Calculated properties

Crystal; Space group; Case; Functional; Thermoelectric power from AMSET for 10¹⁹ electrons/cm³ at 900 K [uV/K]
Tl2Ni2O7; No. 227; temperature: 900, bands: hse06, carriers: electrons, doping: 19; AMSET without the carriers' screening of phonons (r²SCAN's bands fitted to HSE06's, with spin-orbit coupling); -727